Calculated properties

CuS [P4/nmm] by GGA-PBE => volume of the unit cell 75.24 Å³, number of formula units Z 2
Al2Be7CoFe2 [R-3m] by r²SCAN => unit cell volume (hexagonal axes) 339.8 Å³, number of formula units Z 3
AgCuBi [I4/mmm] by PBEsol+D3(BJ) => volume of the unit cell 222.7 Å³, number of formula units Z 4
La12BiMg3Al5Se27 [P1] by r²SCAN => volume of the unit cell (Z = 1) 1273 Å³, volume per atom 26.53 Å³
CeRb3F8 [I4/mmm] by r²SCAN => volume of the unit cell (Z = 2) 476.4 Å³
GaNi2Fe3La [P6_3/mmc] by GGA-PBE => cell volume V (28 atoms) 415.2 Å³
GeBiInTe4 [I-4m2] by MACE-MPA-0 (machine-learned potential) => volume of the conventional unit cell 452.2 Å³, number of formula units Z 2
KRbCl2F12 [R-3] by GGA-PBEsol => unit-cell volume (hexagonal axes, 48 atoms) 729.1 Å³
ZnPbS2 [R-3m] by MACE-MPA-0 (machine-learned potential) => cell volume (hexagonal axes, Z = 3) 255.6 Å³
SnZnMn2 [Cmcm] by r2SCAN+rVV10 => unit-cell volume 261.4 Å³, number of formula units Z 4
Ba3NaN [P6_3/mmc] by GGA-PBEsol => conventional cell volume 410.3 Å³, number of atoms in the cell 10, volume per atom 41.03 Å³
Ga2Ru2LaC [P4/mmm] by r²SCAN => volume of the unit cell 96.78 Å³, number of formula units Z 1, volume per atom 16.13 Å³
LaPd2Sn [R-3m] by r²SCAN => cell volume V (hexagonal axes) 270.0 Å³, number of atoms in the cell 12
BiPtLaO6 [P312] by r²SCAN => unit-cell volume (Z = 1) 131.7 Å³
Rh2SrH7 [Cmmm] by r²SCAN => unit cell volume (Z = 2) 176.4 Å³, volume per atom 8.820 Å³
NiMnSrGe2 [I-4m2] by r²SCAN => cell volume V 187.7 Å³, number of formula units Z 2
MoAlN2 [P3m1] by r²SCAN => cell volume 44.49 Å³, number of formula units Z 1
SnCa3Br8 [R-3m] by r2SCAN+rVV10 => unit cell volume (hexagonal axes, Z = 3) 1175 Å³
V2KI6 [P-31m] by r²SCAN => unit cell volume 356.4 Å³, number of atoms in the cell 9, volume per atom 39.60 Å³
ZnNiTe2 [R3m] by LDA => volume of the conventional unit cell (hexagonal axes) 285.5 Å³, number of atoms in the cell 12
V15GeP64 [C2] by r²SCAN => volume of the unit cell (160 atoms) 2669 Å³
MgAuTe2 [P-3m1] by r2SCAN+rVV10 => unit cell volume 237.4 Å³, number of atoms in the cell 8
Re2CN3 [P2_1] by r²SCAN => volume of the unit cell (Z = 2) 110.0 Å³, volume per atom 9.170 Å³
SrBaF4 [P4/mmm] by PET-OMAD-S (machine-learned potential) => volume of the conventional unit cell 105.9 Å³, number of formula units Z 1, volume per atom 17.65 Å³